DFT results

| formula | symmetry | method | result |
|---|---|---|---|
| C14 FeBe2 | P63/mmc | DFT (r2SCAN) | cell volume (Z = 4) 103.4 Å³ |
| Ni4CuAuAl10 | C2 | EAM (force field) | volume of the unit cell 485.1 Å³; number of atoms in the cell 32; volume per atom 15.16 Å³ |
| ZnSb₂O₄ (zinc antimonite) | P4₂/mbc, No. 135 | DFT (r2SCAN) | unit-cell volume (28 atoms) 435.7 Å³ |
| F₄FeLi | I-4, No. 82 | DFT (r2SCAN) | unit cell volume 296.6 Å³; number of formula units Z 2 |
| LuMg₂ Laves phase | - | DFT (r2SCAN) | cell volume V (Z = 4) 296.6 Å³; volume per atom 24.72 Å³ |
| B₂Co₂MnNi | Fmm2, No. 42 | MACE-MPA-0 (machine-learned potential) | cell volume V (24 atoms) 212.8 Å³; volume per atom 8.865 Å³ |
| CoCu₃Sc₄ | P4/mmm, No. 123 | DFT (r2SCAN) | volume of the unit cell 133.1 Å³; number of formula units Z 1 |
| Bi₂Ga₂In₃P₃ | R3m, No. 160 | MACE-MPA-0 (machine-learned potential) | conventional cell volume (hexagonal axes, Z = 3) 859.4 Å³; volume per atom 28.65 Å³ |
| HfS₈Ti₃ | Cmmm, No. 65 | SevenNet-l3i5 (machine-learned potential) | volume of the unit cell 496.4 Å³; number of atoms in the cell 24 |
| SnTe₅ | P2/m, No. 10 | hybrid DFT (HSE06) | unit cell volume 194.6 Å³; number of atoms in the cell 6 |
| EuMg2FeH8 | P-3m1 | DFT (r2SCAN) | cell volume V (Z = 1) 109.6 Å³; volume per atom 9.130 Å³ |
| HfPtSe₈Sn₂ | Cm, No. 8 | rev-vdW-DF2 | unit cell volume 615.2 Å³; number of formula units Z 2 |
| AgLaN | P4/nmm, No. 129 | mBEEF | volume of the unit cell (6 atoms) 147.1 Å³; volume per atom 24.52 Å³ |
| Y5Ru2Ga | I4/mcm | DFT (r2SCAN) | unit cell volume (32 atoms) 781.1 Å³; volume per atom 24.41 Å³ |
| CSnVZr | P3m1, No. 156 | PET-OMat-S (machine-learned potential) | unit cell volume 78.00 Å³; number of formula units Z 1; volume per atom 19.50 Å³ |
| Co₂Nd₃Si₃ | Cmcm, No. 63 | DFT-PBE | unit cell volume 640.6 Å³; number of formula units Z 4 |
| Cr₂O₆Ta | P4₂/mnm, No. 136 | DFT (r2SCAN) | unit cell volume (Z = 2) 185.9 Å³; volume per atom 10.33 Å³ |
| Ag₃PS₄ (silver thiophosphate) | Pmn2₁, No. 31 | DFT (LDA) | cell volume V 317.5 Å³; number of atoms in the cell 16 |
| SeSr₄Te₃ | Pm-3m, No. 221 | MACE-MPA-0 (machine-learned potential) | volume of the conventional unit cell 290.8 Å³; number of formula units Z 1 |
| Ba₃Zn₂ | P-3m1, No. 164 | WC | conventional cell volume 165.0 Å³; number of formula units Z 1 |
| HfZrO₄ (HZO) | Pmmn, No. 59 | DFT (r2SCAN) | cell volume (12 atoms) 133.4 Å³ |
| Sc2Cd | I4/mmm | MACE-MPA-0 (machine-learned potential) | unit-cell volume 140.5 Å³; number of atoms in the cell 6 |
| HfTaV₄ | F-43m, No. 216 | DFT (r2SCAN) | unit-cell volume (24 atoms) 373.2 Å³; volume per atom 15.55 Å³ |
| AlO₂STi₄ | P-6m2, No. 187 | rSCAN | volume of the conventional unit cell (Z = 1) 99.50 Å³ |
| Mn₄Ti₃V | P4/mmm, No. 123 | PET-OMat-S (machine-learned potential) | unit cell volume (8 atoms) 103.6 Å³ |
| Pt₁₅RuS₁₆ | I-4, No. 82 | DFT (r2SCAN) | unit cell volume (64 atoms) 1100 Å³ |
| AuSc | R-3m, No. 166 | DFT (LDA) | volume of the unit cell (hexagonal axes, Z = 3) 109.6 Å³; volume per atom 18.26 Å³ |
| CoIr₂Sc₃ | P-3m1, No. 164 | DFT-PBEsol | unit cell volume (Z = 2) 189.0 Å³; volume per atom 15.75 Å³ |
| tetragonal perovskite RbTaO3 | P4mm | DFT (LDA) | unit cell volume 63.62 Å³; number of atoms in the cell 5; volume per atom 12.72 Å³ |
| GeO₁₈Ta₂Zr₆ | C2/c, No. 15 | DFT (r2SCAN) | cell volume (108 atoms) 1305 Å³ |
| C₂Nb₃Sn₂ | R-3m, No. 166 | DFT (r2SCAN) | cell volume V (hexagonal axes, 21 atoms) 328.0 Å³ |
| CHf₄N₃ | Pmmm, No. 47 | hybrid DFT (HSE06) | unit cell volume 94.37 Å³; number of formula units Z 1 |